Calculated properties

SnGeSe3 (P-31m); r²SCAN+rVV10; modulus of rigidity: 14.6 GPa; Young's modulus (Y): 37.9 GPa; ν: 0.30; mass density: 5.47 g/cm^3; bulk modulus under hydrostatic loading: 28.2 GPa; universal anisotropy factor AU: 2.4
RhPt3Zn (Cmcm); r²SCAN; modulus of rigidity: 81.9 GPa; Young's modulus (Y): 221 GPa; ν: 0.35; mass density: 17.2 g/cm^3; bulk modulus under hydrostatic loading: 240 GPa; universal anisotropy factor AU: 0.60
HfNF (P2_1/c); r²SCAN; modulus of rigidity: 61.3 GPa; Young's modulus (Y): 163 GPa; ν: 0.33; mass density: 9.45 g/cm^3; bulk modulus under hydrostatic loading: 149 GPa; universal anisotropy factor AU: 3.8
MgCrF4 (C2/c); r²SCAN+U; modulus of rigidity: 36.3 GPa; Young's modulus (Y): 91.2 GPa; ν: 0.26; mass density: 3.56 g/cm^3; bulk modulus under hydrostatic loading: 53.0 GPa; universal anisotropy factor AU: 1.4
Gd2BiO2 (I4/mmm); r²SCAN; modulus of rigidity: 36 GPa; Young's modulus (Y): 92 GPa
KEuIrH6 (F-43m); r²SCAN; modulus of rigidity: 21.3 GPa; Young's modulus (Y): 54.0 GPa; ν: 0.27; mass density: 5.71 g/cm^3; bulk modulus under hydrostatic loading: 38.7 GPa; universal anisotropy factor AU: 0.01
Sr3SeS2 (P-3m1); r²SCAN+rVV10; modulus of rigidity: 34.2 GPa; Young's modulus (Y): 84.1 GPa; ν: 0.23; mass density: 3.98 g/cm^3; bulk modulus under hydrostatic loading: 51.7 GPa; universal anisotropy factor AU: 0.60
rock-salt YN (Fm-3m); r²SCAN; modulus of rigidity: 129 GPa; Young's modulus (Y): 308 GPa
LaIr2B2N (I4/mmm); r²SCAN; modulus of rigidity: 101 GPa; Young's modulus (Y): 265 GPa; ν: 0.32; mass density: 12.1 g/cm^3; bulk modulus under hydrostatic loading: 240 GPa; universal anisotropy factor AU: 0.36
Pd3Ti2Ta2O12 (C2/m); r²SCAN+U; modulus of rigidity: 101 GPa; Young's modulus (Y): 266 GPa
PtGe2 (Cmce); r²SCAN; modulus of rigidity: 27.3 GPa; Young's modulus (Y): 76.7 GPa; ν: 0.41; mass density: 10.8 g/cm^3; bulk modulus under hydrostatic loading: 135 GPa; universal anisotropy factor AU: 8.0
LaTa2N4 (Cmcm); r²SCAN; modulus of rigidity: 149 GPa; Young's modulus (Y): 372 GPa; ν: 0.25; mass density: 10.6 g/cm^3; bulk modulus under hydrostatic loading: 251 GPa; universal anisotropy factor AU: 0.07
Ba2(NO3)(OH)3 (P-62m); r²SCAN; modulus of rigidity: 15.8 GPa; Young's modulus (Y): 42.7 GPa; ν: 0.36; mass density: 4.05 g/cm^3; bulk modulus under hydrostatic loading: 49.2 GPa; universal anisotropy factor AU: 0.92
ZrSe2S (P2_1/m); r²SCAN+rVV10; modulus of rigidity: 25.6 GPa; Young's modulus (Y): 63.3 GPa; ν: 0.23; mass density: 5.08 g/cm^3; bulk modulus under hydrostatic loading: 35.8 GPa; universal anisotropy factor AU: 1.3
SrTaN2 (R-3m); PBEsol; modulus of rigidity: 140 GPa; Young's modulus (Y): 341 GPa
Sr3Pd7Ga2 (R-3m); r²SCAN; modulus of rigidity: 38.0 GPa; Young's modulus (Y): 100 GPa; ν: 0.32; mass density: 8.14 g/cm^3; bulk modulus under hydrostatic loading: 92.3 GPa; universal anisotropy factor AU: 0.31